DFT results

According to r2SCAN+rVV10 shifted to the HSE06 gap, Pb(SeH)Br (C2/m) has a refractive index at 589 nm in a direction 18° from the a axis of 2.50, a n(589 nm) at 44° from c of 2.67 and a refractive index along the b axis at 589 nm of 2.72.
According to r2SCAN+rVV10 with HSE06 band edges, P4/nmm CaHBr(001) on Pnma GeSe(100) has a valence band offset of CaHBr with respect to GeSe of -2.46 eV and a conduction band offset of CaHBr with respect to GeSe of 1.36 eV.
At the r2SCAN with HSE06 band edges level, the nickel germanide–3C-SiC(110) interface (remark: this method failed its lab check) shows an n-type Schottky barrier height of 0.83 eV and a p-type Schottky barrier height of 1.39 eV.
At the r2SCAN+U level, triclinic BaV₁₃O₁₈ (P1) shows a theoretical dE_g^dir/d ln V of 1.33 eV, a logarithmic derivative of the magnetic moment with respect to volume of 0.35 and a B of 151 GPa.
At the r2SCAN+rVV10 with HSE06 band edges level, the orthorhombic platinum tetrafluoride (010)/monoclinic gallium oxide (100) interface shows a valence band offset of PtF₄ with respect to Ga₂O₃ of -1.32 eV and a conduction band offset of PtF₄ with respect to Ga₂O₃ of -2.18 eV.
According to r2SCAN meta-GGA, tetragonal TlEuMo₂O₈ (P4/nnc) has a me* of 5.40 mₑ.
According to r2SCAN+U, monoclinic LiMoP₂O₇ (P2₁) has an E_VBM − E_VBM(opposite spin) of 1.55 eV and an onset of opposite-spin states above the bottom of the conduction band of 0.07 eV.
According to r2SCAN meta-GGA, tetragonal La₂IrPt₃Sn₄ (P-4m2) has an imaginary part of the interband dielectric function at 3 eV of 9.5 and an imaginary part of the interband dielectric function at 5 eV of 8.0.
According to r2SCAN+rVV10 with HSE06 band edges, I4/mcm Ta2B(001) on Fm-3m NiO(100) (remark: this method failed a lab check: a barrier's change between two metals on one substrate) has an n-type Schottky barrier height of 1.96 eV and a p-type Schottky barrier height of 2.66 eV.
According to r2SCAN meta-GGA, CaRuF6 (R-3) has an average Bader volume per Ca atom of 12.0 Å3, an average Bader volume per Ru atom of 10.5 Å3 and an average Bader volume per F atom of 16.0 Å3.
At the r2SCAN meta-GGA level, tetragonal ordered Ta₀.₅Nb₀.₅W (P4/mmm) shows an elastic constant C11 of 381 GPa, an elastic constant C12 of 186 GPa, an elastic constant C13 of 185 GPa, an elastic constant C33 of 378 GPa, an elastic constant C44 of 60.3 GPa and an elastic constant C66 of 61.9 GPa.
At the r2SCAN meta-GGA level, monoclinic Ce₅AmN₆ (C2/m) shows a Ce spin moment magnitude (with SOC) of 0.48 μB and an Am spin moment magnitude (with SOC) of 5.55 μB.